Calculated properties

| Crystal | Space group | Method | Result |
|---|---|---|---|
| Fe4Co3Ni | I4/mmm, #139 | r2SCAN | unit cell volume 182.6 Å³; number of formula units Z 2 |
| Mn3Fe8Si5 | Pm-3m | r2SCAN | unit cell volume 169.9 Å³; number of formula units Z 1; volume per atom 10.62 Å³ |